Calculated properties

At the r2SCAN level, Na3Pu4O12 [P-1] shows a conduction-band effective mass at 7° from [011] of 3.6 m_e, a conduction-band effective mass at 19° from [110] of 14 m_e and a conduction-band effective mass at 18° from [101] of 20 m_e.
At the r²SCAN+rVV10 level, RbK2TeF [P4/mmm] shows an ab-plane effective electron mass of 0.37 m_e and an electron mass parallel to the c-axis of 0.23 m_e.